## Sc4Fe3MnO12 (No. 157)
r2SCAN+U results
energy gain of noncollinear order over the lowest collinear state: 12.3 meV per magnetic atom
stabilisation energy of non-collinear magnetic order at fixed crystal structure: 15.1 meV per magnetic atom
energy lowering from the most stable planar or collinear to a non-coplanar spin structure: 0.0 meV per magnetic atom
stabilization energy of the most stable spin configuration found, collinear or not, relative to the trial's own configuration: 12.3 meV per magnetic atom
angle between moments on the nearest non-collinearly aligned neighbours: 120 deg
resultant moment per magnetic site with spin orientations relaxed: 0.00 μ_B